First-principles data

| formula | symmetry | system | functional | result |
|---|---|---|---|---|
| HfSnO4 | I41md | neutral Hf-on-Sn antisite, 24-atom cell | r²SCAN | computed widest gap near the Fermi level 3.325 eV; computed gap between filled and empty levels 3.325 eV |
| Sr3Fe2O4F4 | Imm2 | - | r2SCAN+U | density 4.93 g/cm³; energy above competing phases 153 meV/atom |